Computed values

1. hexagonal Ir6WV (P-6m2, no. 187): r2SCAN formation energy relative to the convex hull 0.0 meV per atom, cohesive energy Ec 7.39 eV atom⁻¹, N(EF) 0.48 per eV per atom, γ_band 9.12 mJ/(mol K²), mass density 20.39 g/cm^3, DFT+SOC formation energy -0.461 eV atom⁻¹
2. rhombohedral AuRuCa2O6 (R3, no. 146): PBEsol+DMFT Sommerfeld coefficient γ 47.71 mJ/(mol K²)
3. orthorhombic InBPAs (Pmm2, no. 25): r2SCAN lowest zone-center optical phonon frequency (negative if imaginary) 90.73 cm⁻¹, average linear CTE at room temperature 5.910 10⁻⁶/K, overall Grueneisen parameter (T = 300 K) 0.883, constant-pressure heat capacity at room temperature 84.48 J/(mol K), entropy at 298.15 K 99.24 J/(mol K)
4. tetragonal Pd5LuAs (P4/mmm, no. 123): r2SCAN formation energy relative to the convex hull 0.0 meV per atom, cohesive energy Ec 4.71 eV atom⁻¹, N(EF) 0.24 per eV per atom, γ_band 3.92 mJ/(mol K²), mass density 11.21 g/cm^3
5. Co3AgCu2 (P3m1): PBEsol+DMFT Sommerfeld coefficient γ 95.40 mJ/(mol K²)
6. Hf2TaFe (P4/mmm): r2SCAN formation energy relative to the convex hull 119 meV per atom, cohesive energy Ec 6.32 eV atom⁻¹, N(EF) 0.75 per eV per atom, γ_band 7.08 mJ/(mol K²), mass density 13.83 g/cm^3, DFT+SOC formation energy 0.010 eV atom⁻¹
7. La3YRu2 (C2/m): r2SCAN formation energy relative to the convex hull 83 meV per atom, cohesive energy Ec 4.99 eV atom⁻¹, N(EF) 0.64 per eV per atom, γ_band 9.00 mJ/(mol K²), mass density 6.80 g/cm^3
8. orthorhombic NiZrAs (Cmcm, no. 63), (001) in-plane biaxial strain of +1.6%, no out-of-plane cell relaxation: PBEsol+DMFT Sommerfeld coefficient γ 6.594 mJ/(mol K²)
9. NiTi2S4 (C2/m): r2SCAN vibrational contribution to the entropy at 50 K 9.1 J/(mol K), vibrational contribution to the entropy at 100 K 44.1 J/(mol K), vibrational contribution to the entropy at 200 K 120.4 J/(mol K), vibrational contribution to the entropy at 298 K 179.2 J/(mol K), vibrational contribution to the entropy at 600 K 293.3 J/(mol K), vibrational contribution to the entropy at 1000 K 380.8 J/(mol K)
10. orthorhombic VGaO4 (Cmcm, no. 63): PBEsol mean electronic dielectric constant ε∞ 4.442, average linear CTE at room temperature 6.434 10⁻⁶/K, overall Grueneisen parameter (T = 300 K) 0.723, constant-pressure heat capacity at room temperature 109.32 J/(mol K), entropy at 298.15 K 103.26 J/(mol K), static refractive index n(0) averaged over directions 2.108
11. CaCuZnSi2 (I-4m2): r2SCAN formation energy relative to the convex hull 0.0 meV per atom, cohesive energy Ec 3.77 eV atom⁻¹, N(EF) 0.20 per eV per atom, γ_band 2.40 mJ/(mol K²), mass density 4.45 g/cm^3
12. cubic PaTlO3 (Pm-3m, no. 221): r2SCAN, harmonic r2SCAN first phonon gap ω_top/ω_bottom (no gap = 1) 1.56, r2SCAN zero-point vibrational energy 40.1 meV per atom, r²SCAN-calculated S_vib at 298 K 167.0 J/(mol K), octahedral rotation mode frequency (r2SCAN, negative means imaginary) 76 cm⁻¹
13. Nb2WPd (Cmmm): r2SCAN formation energy relative to the convex hull 26 meV per atom, cohesive energy Ec 6.41 eV atom⁻¹, N(EF) 0.54 per eV per atom, γ_band 5.12 mJ/(mol K²), mass density 11.99 g/cm^3, DFT+SOC formation energy -0.168 eV atom⁻¹
14. monoclinic BiAuPd4 (C2/m, no. 12): r2SCAN formation energy relative to the convex hull 34 meV per atom, cohesive energy Ec 3.86 eV atom⁻¹, N(EF) 0.41 per eV per atom, γ_band 5.82 mJ/(mol K²), mass density 13.62 g/cm^3, DFT+SOC formation energy -0.134 eV atom⁻¹
15. hcp Co (P6_3/mmc, no. 194): r2SCAN heat capacity per unit mass at room temperature 0.418 kJ/(kg K), electronic contribution to the heat capacity 0.6 J/(mol K)
16. monoclinic Sn7In2Ba2 (C2/m, no. 12): r2SCAN formation energy relative to the convex hull 128 meV per atom, cohesive energy Ec 3.15 eV atom⁻¹, N(EF) 0.38 per eV per atom, γ_band 9.8 mJ/(mol K²), mass density 6.18 g/cm^3, DFT+SOC formation energy -0.275 eV atom⁻¹